YMgAgZn in F$\bar{4}$3m was studied in DFT (r2SCAN), where its ε$_{2}$^inter(0.5 eV) equals 48, its ε$_{2}$^inter(0.75 eV) equals 41, its ε$_{2}$^inter(1 eV) equals 29, its ε$_{2}$^inter(1.25 eV) equals 23, its ε$_{2}$^inter(1.5 eV) equals 18 and its ε$_{2}$^inter(2 eV) equals 7.2.
double perovskite Ba$_{2}$DyReO$_{6}$ was studied in DFT (r2SCAN), where its ε$_{2}$^inter(0.5 eV) equals 0.50, its ε$_{2}$^inter(0.75 eV) equals 0.03, its ε$_{2}$^inter(1 eV) equals 0.04, its ε$_{2}$^inter(1.25 eV) equals 3.2, its ε$_{2}$^inter(1.5 eV) equals 7.1 and its ε$_{2}$^inter(2 eV) equals 0.02.
LaIr$_{2}$Zn$_{2}$B in P4/mmm was studied in DFT (r2SCAN), where its ε$_{2}$^inter(3 eV) equals 13 and its ε$_{2}$^inter(5 eV) equals 8.1.
SrPt$_{5}$Ga$_{2}$ in Immm was studied in DFT (r2SCAN), where its ε$_{2}$^inter(3 eV) equals 13 and its ε$_{2}$^inter(5 eV) equals 4.8.
La$_{2}$Pt$_{2}$Au in P4/mbm was studied in DFT (r2SCAN), where its ε$_{2}$^inter(0.5 eV) equals 58, its ε$_{2}$^inter(0.75 eV) equals 38, its ε$_{2}$^inter(1 eV) equals 44, its ε$_{2}$^inter(1.25 eV) equals 24, its ε$_{2}$^inter(1.5 eV) equals 15 and its ε$_{2}$^inter(2 eV) equals 12.
Within DFT (r2SCAN), Na$_{2}$ZnF$_{5}$ in Immm is found to have an ε$_{2}$^inter(3 eV) of 1.8 and an ε$_{2}$^inter(5 eV) of 0.01.
Within DFT (r2SCAN), SrPd$_{5}$Sb$_{2}$ in Immm is found to have an ε$_{2}$^inter(0.5 eV) of 73, an ε$_{2}$^inter(0.75 eV) of 37, an ε$_{2}$^inter(1 eV) of 26, an ε$_{2}$^inter(1.25 eV) of 19, an ε$_{2}$^inter(1.5 eV) of 17 and an ε$_{2}$^inter(2 eV) of 13.
Ti4ZnGa5 in P4/m was studied in DFT (r2SCAN), where its ε$_{2}$^inter(0.5 eV) equals 62, its ε$_{2}$^inter(0.75 eV) equals 37, its ε$_{2}$^inter(1 eV) equals 27, its ε$_{2}$^inter(1.25 eV) equals 28, its ε$_{2}$^inter(1.5 eV) equals 23 and its ε$_{2}$^inter(2 eV) equals 20.
Within DFT (r2SCAN), SrNi$_{12}$B$_{6}$ in R$\bar{3}$m is found to have an ε$_{2}$^inter(0.5 eV) of 82, an ε$_{2}$^inter(0.75 eV) of 52, an ε$_{2}$^inter(1 eV) of 44, an ε$_{2}$^inter(1.25 eV) of 26, an ε$_{2}$^inter(1.5 eV) of 24 and an ε$_{2}$^inter(2 eV) of 17.
Within DFT (r2SCAN), Ag3GaAl2 in P21/m is found to have an ε$_{2}$^inter(0.5 eV) of 117, an ε$_{2}$^inter(0.75 eV) of 88, an ε$_{2}$^inter(1 eV) of 53, an ε$_{2}$^inter(1.25 eV) of 38, an ε$_{2}$^inter(1.5 eV) of 32 and an ε$_{2}$^inter(2 eV) of 29.
PdAu$_{5}$In$_{2}$ in Pbam was studied in DFT (r2SCAN), where its ε$_{2}$^inter(3 eV) equals 9.6 and its ε$_{2}$^inter(5 eV) equals 5.5.
Within DFT (r2SCAN), LiAu$_{6}$In in P$\bar{6}$m2 is found to have an ε$_{2}$^inter(0.5 eV) of 74, an ε$_{2}$^inter(0.75 eV) of 60, an ε$_{2}$^inter(1 eV) of 55, an ε$_{2}$^inter(1.25 eV) of 25, an ε$_{2}$^inter(1.5 eV) of 16 and an ε$_{2}$^inter(2 eV) of 7.1.
Within DFT (r2SCAN), CaZn2Ge2 in C2/m is found to have an ε$_{2}$^inter(0.5 eV) of 8.0, an ε$_{2}$^inter(0.75 eV) of 15, an ε$_{2}$^inter(1 eV) of 28, an ε$_{2}$^inter(1.25 eV) of 29, an ε$_{2}$^inter(1.5 eV) of 30 and an ε$_{2}$^inter(2 eV) of 30.
Zn$_{7}$Al$_{6}$ in R$\bar{3}$m was studied in DFT (r2SCAN), where its ε$_{2}$^inter(0.5 eV) equals 265, its ε$_{2}$^inter(0.75 eV) equals 158, its ε$_{2}$^inter(1 eV) equals 105, its ε$_{2}$^inter(1.25 eV) equals 78, its ε$_{2}$^inter(1.5 eV) equals 52 and its ε$_{2}$^inter(2 eV) equals 19.
CuTi4S8 in R-3m was studied in DFT (r2SCAN), where its ε$_{2}$^inter(3 eV) equals 7.0 and its ε$_{2}$^inter(5 eV) equals 7.4.
Within DFT (r2SCAN), Ag2Au2Zn5 in C2/m is found to have an ε$_{2}$^inter(0.5 eV) of 123, an ε$_{2}$^inter(0.75 eV) of 59, an ε$_{2}$^inter(1 eV) of 38, an ε$_{2}$^inter(1.25 eV) of 30, an ε$_{2}$^inter(1.5 eV) of 25 and an ε$_{2}$^inter(2 eV) of 15.